{"formula": "Nb2 Pt1 Ta8", "sg": "C2/m", "xc": "DFT (r2SCAN)", "volume of the unit cell [Å³]": 389.7, "number of atoms in the cell": 22}
{"formula": "Bi5 Fe2 O12", "sg": "P1", "xc": "r²SCANh", "unit cell volume [Å³]": 259.5, "number of formula units Z": 1}